orthorhombic CuLa2SbS5 in Ima2, No. 46, n-type carriers
functional: HSE06 with spin–orbit coupling
Seebeck coefficient at 900 K (doping 1e+18 per cm³): -699 μV/K
Seebeck coefficient at 900 K (doping 1e+19 per cm³): -501 μV/K
Seebeck coefficient at 900 K (doping 1e+20 per cm³): -303 μV/K
Seebeck coefficient at 900 K (doping 1e+21 per cm³): -109 μV/K